| Formula | Symmetry | Theory | Result |
|---|---|---|---|
| La$_2$ScAlO$_6$ | P2$_1$/c | r2SCAN | unit cell volume 241.6 Å³; number of atoms in the cell 20; volume per atom 12.08 Å³ |
| Na$_2$LiMnH$_6$ | P$\bar{3}$m1 | HSE06 | unit cell volume 114.1 Å³; number of formula units Z 1 |
| NbMoIr$_2$ | Pmm2 | r2SCAN | unit cell volume 61.16 Å³; number of formula units Z 1 |
| ordered Sn$_{0.875}$Si$_{0.125}$ | R3m | GFN1-xTB (tight binding) | cell volume V (hexagonal axes, 24 atoms) 780.9 Å³; volume per atom 32.54 Å³ |
| Cs$_5$AuO$_2$Se | P4/mmm | LAK | volume of the conventional unit cell (Z = 1) 347.9 Å³; volume per atom 38.65 Å³ |
| TaW$_6$Ru | P4/mmm | PET-OMat-S (machine-learned potential) | unit cell volume 129.1 Å³; number of formula units Z 1 |
| Ge$_3$SSe$_2$ | C2/c | PET-OMAD-S (machine-learned potential) | volume of the unit cell (Z = 4) 496.2 Å³ |
| Cs$_3$KAu$_4$ | Pm$\bar{3}$m | PBEsol | unit cell volume 346.3 Å³; number of formula units Z 1; volume per atom 43.29 Å³ |
| TbTc2Si2 | I4/mmm | r2SCAN | unit cell volume 170.9 Å³; number of atoms in the cell 10 |
| A15 V3Pt | Pm-3n | HSE06 | unit cell volume 108.1 Å³; number of atoms in the cell 8; volume per atom 13.52 Å³ |
| W$_2$RuPt$_9$ | P4/mmm | r2SCAN-L | unit cell volume 186.2 Å³; number of atoms in the cell 12 |
| CaCu$_2$V$_2$O$_8$ | P2$_1$/c | r2SCAN+U | unit cell volume (52 atoms) 677.6 Å³ |